We ran r2SCAN meta-GGA on tetragonal Ca₂ScO₃ in I4/mmm and found that its unit cell volume is 152.4 Å³, its number of atoms in the cell is 12 and its volume per atom is 12.70 Å³.
We ran MACE-MPA-0 (machine-learned potential) on Sn3CO8 in C2 and found that its unit cell volume is 309.9 Å³ and its number of atoms in the cell is 24.
When monoclinic RbTl₂ReF₈ in P2/m is calculated with r2SCAN meta-GGA, the unit-cell volume is 249.5 Å³, the number of formula units Z is 1 and the volume per atom is 20.79 Å³.
We ran HSE06 hybrid DFT on tetragonal TaNi₃Al₂ in P4/mmm and found that its volume of the unit cell (6 atoms) is 74.77 Å³.
We ran DFT-LDA on cubic potassium cadmium trifluoride and found that its cell volume V (Z = 1) is 79.75 Å³.
We ran PET-OMat-S (machine-learned potential) on orthorhombic MoReS₂Te₂ in Imm2 and found that its unit cell volume is 532.7 Å³, its number of formula units Z is 4 and its volume per atom is 22.20 Å³.
When cubic ZnCd₃O₄ in P-43m is calculated with r2SCAN meta-GGA, the unit cell volume is 121.6 Å³, the number of formula units Z is 1 and the volume per atom is 15.20 Å³.
We ran r2SCAN meta-GGA on tetragonal NaCd₂AlS₄ in I-42m and found that its unit cell volume is 384.1 Å³ and its number of formula units Z is 2.
We ran MACE-MPA-0 (machine-learned potential) on tetragonal La₄Co₂Zn₂BC in I4/mmm and found that its conventional cell volume (20 atoms) is 426.3 Å³.
When orthorhombic Mg₃Rh₅Si₆ in Pmmn is calculated with r2SCAN meta-GGA, the conventional cell volume is 417.8 Å³ and the number of formula units Z is 2.
We ran r2SCAN meta-GGA on cubic MgCuSn in F-43m and found that its cell volume is 235.8 Å³ and its number of atoms in the cell is 12.
When NaRbBi2S4 in C2 is calculated with DFT (PBEsol), the volume of the conventional unit cell is 447.3 Å³, the number of formula units Z is 2 and the volume per atom is 27.96 Å³.
We ran r2SCAN meta-GGA on rhombohedral LuHf₂Os₆ in R-3m and found that its volume of the unit cell (hexagonal axes) is 905.0 Å³ and its number of formula units Z is 6.
We ran DFT (PBEsol) on PbZrO3 in Amm2 and found that its cell volume V is 144.6 Å³ and its number of formula units Z is 2.
We ran r2SCAN meta-GGA on orthorhombic MgNiO₂ in Pmmm and found that its unit cell volume (4 atoms) is 36.42 Å³ and its volume per atom is 9.105 Å³.
When orthorhombic SrZnSnSe₄ in Ama2 is calculated with r2SCAN meta-GGA, the cell volume is 801.6 Å³ and the number of atoms in the cell is 28.
We ran r2SCAN+rVV10 on ZnCN2 in Cmc21 and found that its unit cell volume (Z = 4) is 205.4 Å³ and its volume per atom is 12.84 Å³.
When monoclinic Pt₃Al₄ in C2/m is calculated with PET-OMat-S (machine-learned potential) (remark: doubtful), the unit cell volume is 220.5 Å³ and the number of atoms in the cell is 14.
We ran vdW-DF3-opt2 on SbTe2 in P-3m1 and found that its volume of the conventional unit cell (3 atoms) is 95.13 Å³.
We ran rev-vdW-DF2 on ZnHgTe2 in P21/m and found that its unit cell volume is 251.1 Å³, its number of atoms in the cell is 8 and its volume per atom is 31.38 Å³.
We ran r2SCAN+D3(BJ) on ScIn2Ga2N5 in R3m and found that its volume of the conventional unit cell (hexagonal axes) is 406.1 Å³, its number of formula units Z is 3 and its volume per atom is 13.54 Å³.
We ran r2SCAN meta-GGA on tetragonal Ti₄CrMoFe₂ in P4/mmm (remark: doubtful: the cells may be in different spin or electronic states, so their differences needn't come from the stated change) and found that its unit-cell volume (8 atoms) is 109.9 Å³.
We ran DFT (PBEsol) on K2SO3 in P-3m1 and found that its unit-cell volume is 212.3 Å³ and its number of formula units Z is 2.
When trigonal TaWMo in P3m1 is calculated with r2SCAN meta-GGA, the cell volume is 49.14 Å³, the number of formula units Z is 1 and the volume per atom is 16.38 Å³.
We ran HSE06+D3 on PbSb4S7 in P-3m1 and found that its unit cell volume (Z = 1) is 279.8 Å³.
We ran r2SCAN meta-GGA on Ni2Sn in P63/mmc and found that its cell volume (6 atoms) is 81.54 Å³.
We ran r2SCAN meta-GGA on hexagonal titanium(II) sulfide (TiS) in P-62m and found that its unit cell volume (6 atoms) is 101.0 Å³.
When monoclinic Bi₃SbO₆ in Pc is calculated with DFT (PBEsol), the unit cell volume (Z = 2) is 317.2 Å³ and the volume per atom is 15.86 Å³.
We ran PET-OMat-S (machine-learned potential) on hexagonal BaLa₃P₃S in P-6m2 and found that its unit cell volume (8 atoms) is 268.1 Å³ and its volume per atom is 33.51 Å³.
We ran HSE06 hybrid DFT on tetragonal GeScGaTe₄ in I-4 and found that its conventional cell volume is 497.9 Å³, its number of formula units Z is 2 and its volume per atom is 35.56 Å³.
When orthorhombic HfVO₄ in Cmmm is calculated with MACE-MPA-0 (machine-learned potential), the cell volume is 139.6 Å³ and the number of formula units Z is 2.
When Cd2HgSe2Te in Cm is calculated with r2SCAN+rVV10, the conventional cell volume (12 atoms) is 365.8 Å³.